First-principles data

Compound & Symmetry & Method & Result \\
\hline
orthorhombic LaMn6Ge6 & Immm & r2SCAN & minimum Ge–Ge interatomic distance 2.43 Å; dNN(Mn–Ge) 2.54 Å; dNN(La–Ge) 2.88 Å \\
monoclinic lanthanum tantalum oxynitride (LaTaON2) & P2_1/c & r2SCAN & dNN(Ta–N) 1.98 Å; dNN(Ta–O) 2.13 Å; dNN(La–O) 2.44 Å; dNN(La–N) 2.49 Å \\
RbAgTmCl5 & C2/c & r2SCAN+rVV10 & dNN(Ag–Cl) 2.57 Å; dNN(Tm–Cl) 2.57 Å; dNN(Rb–Cl) 3.21 Å \\
orthorhombic RaAmTa2O7 & Immm & r2SCAN & dNN(Ta–O) 1.86 Å; dNN(Am–O) 2.56 Å; dNN(Ra–O) 2.77 Å \\